DFT results

| Formula | Symmetry | Case | Functional | Remark | Result |
|---|---|---|---|---|---|
| Cd2 O6 Tl2 U1 | C2/m | - | r2SCAN meta-GGA | - | energy above the ground-state hull 87 meV per atom; cohesive energy 4.43 eV per atom; crystallographic density Dx 8.37 g/cm3; formation energy per atom including spin-orbit coupling -1.807 eV per atom |
| amorphous lanthanum-oxygen (40 at.% La and 60 at.% O) | - | Al at an interstitial site, arithmetic mean over sites | HSE06 hybrid DFT | this method failed its lab check; a learned potential made the glass; only 1 of 4 sites gave a value | effective correlation energy U_eff at q = +2 -0.93 eV |
| YPtSb | F-43m | - | r2SCAN meta-GGA | - | Fröhlich polaron constant α of conduction electrons 0.026; electron polaron stabilization energy 0.50 meV; effective mass of the electron polaron 0.053 m_e; Fröhlich polaron coupling constant for holes 0.054; h⁺ polaron binding energy 1.1 meV; polaron effective mass mp* (holes) 0.25 m_e |
| Bi3 Ca1 Rh1 | Amm2 | - | r2SCAN+rVV10 | - | DOS at EF with SOC 0.50 per eV per atom |
| La2 Ni4 P3 Sb1 | P-4m2 | - | HSE06 hybrid DFT | - | calculated band gap in the presence of spin-orbit coupling 0.00 eV |
| YBiCr2O6 | R3 | - | r2SCAN+U | - | principal EFG component Vzz at the Y site 8.50 ×10²¹ V/m²; (Vxx − Vyy)/Vzz at the Y site 0.00; principal EFG component Vzz at the Bi site 6.78 ×10²¹ V/m²; (Vxx − Vyy)/Vzz at the Bi site 0.00; magnitude of e²qQ/h at the Bi site 69.2 MHz; max. NQR freq. (Bi) 11.5 MHz |
| Nb2 Si3 Zr2 | C2/m | - | PET-OMat-S (machine-learned potential) | without LO-TO splitting | maximum zone-center phonon frequency (no LO-TO splitting) 433 cm^-1 |
| CoPdTeO6 | P-31c | - | r2SCAN+U | - | site-averaged Co spin moment (incl. induced contributions) 3 Bohr magnetons |
| K1 La2 O5 Pt1 | P4/mbm | - | r2SCAN meta-GGA | - | E(VB) − E(VB−1) in the spin channel of the valence-band maximum 0.00 eV |
| O13 Se3 Sr2 V2 | P21/c | - | r2SCAN meta-GGA | - | V 3d PDOS per atom integrated over occupied states 2.9; DOS-weighted average of E − E_VBM over occupied V 3d states -3.05 eV; Se 4p PDOS per atom integrated over occupied states 2.1; DOS-weighted average of E − E_VBM over occupied Se 4p states -4.67 eV; O 2p PDOS per atom integrated over occupied states 4.9; DOS-weighted average of E − E_VBM over occupied O 2p states -2.39 eV |
| Li1 S2 | P21/c | - | r2SCAN meta-GGA | - | calculated min. direct gap 2.03 eV |
| blödite-type Na2Fe(SO4)2·4H2O | - | - | r2SCAN+U | - | mean atomic volume 10 Å^3/atom |
| Ni1 Pt1 Rh1 Ti1 | Pmmm | - | r2SCAN meta-GGA | - | R(450 nm) 69 %; R(550 nm) 65 %; R(633 nm) 65 %; R(650 nm) 65 % |
| As1 Cu1 Ga2 S2 | I-4m2 | Mg-on-Cu substitution, in the growth environment that most promotes this defect | r2SCAN with HSE06 band edges | - | ΔHf (EF = E_VBM + Eg/2) 0.18 eV |
| SrPbCdO2Cl2 | Cm | - | r2SCAN meta-GGA | - | ⟨V_Bader⟩(Sr) 18.4 Å³; ⟨V_Bader⟩(Pb) 25.1 Å³; ⟨V_Bader⟩(Cd) 16.7 Å³; ⟨V_Bader⟩(O) 15.1 Å³; ⟨V_Bader⟩(Cl) 30.6 Å³ |
| La5 Si3 | I4/mcm | - | rVV10 | - | heat of formation -0.5 eV per atom |
| Cu2GeTe3 | Imm2 | - | r2SCAN + spin-orbit coupling | The undoped crystal's own electrons and holes change the coefficient by 10 μV/K or more up to 10²¹ per cm³ at 300 K, up to 10²¹ at 600 K and up to 10²¹ at 900 K, and the second set's often at heavier doping and lower temperature too. Those values, of which some even have their sign reversed, hang on the overlap, and on giving electrons and holes the same relaxation time. r2SCAN can close a real gap | intrinsic Seebeck coefficient along the a axis at 300 K -10 μV/K; intrinsic Seebeck coefficient along the a axis at 600 K -18 μV/K; intrinsic Seebeck coefficient along the a axis at 900 K -23 μV/K; intrinsic Seebeck coefficient along the b axis at 300 K -7 μV/K; intrinsic Seebeck coefficient along the b axis at 600 K -9 μV/K; intrinsic Seebeck coefficient along the b axis at 900 K -2 μV/K |
| Cl5 Y1 Zn1 | C2/c | - | r2SCAN+rVV10 shifted to the HSE06 gap | - | principal refractive index at 589 nm (12° from a) 1.77; real part of the refractive index for E ∥ b at 589 nm 1.81; index of refraction at 589 nm for light polarized 10° from the c-axis 1.81 |
| As1 Cr1 O6 Ti1 | P-31c | - | r2SCAN+U | - | Cr-projected mean phonon frequency 279 cm^-1; Ti-projected mean phonon frequency 316 cm^-1; As-projected mean phonon frequency 301 cm^-1; O-projected mean phonon frequency 497 cm^-1 |
| CsTa2(P3O10)(PO4)2 | P-1 | - | HSE06 hybrid DFT | - | calculated min. direct gap 4.64 eV; calculated band gap in the presence of spin-orbit coupling 4.56 eV; calculated smallest same-k valence-to-conduction gap with SOC 4.56 eV |
| Ge3 Pt4 Sn1 Sr2 | P-4m2 | - | r2SCAN meta-GGA | - | free-carrier plasma energy without interband screening 4.74 eV; lowest of the three principal unscreened plasma energies 2.82 eV; ħω of the lowest plasmon 13.78 eV; localised surface plasmon Q factor (−ε1/ε2) for 633 nm light 0.67; solar absorptance of an opaque sample 36 %; daylight transmission at 10 nm thickness 37 % |
| Ge1 Li2 O6 W1 | R3 | - | r2SCAN meta-GGA | - | me* 1.10 m_e |
| O1 Sc3 | R-3c | - | r2SCAN meta-GGA | - | mean atomic volume 18 Å^3/atom |
| 3C-carborundum | - | 600 K | r2SCAN meta-GGA | - | cubic anharmonic force as a percentage of the harmonic force at classical thermal displacements 14; four-phonon scattering as a percentage of all scattering of heat-carrying phonons 4; off-diagonal contribution to lattice thermal conductivity in percent 1 |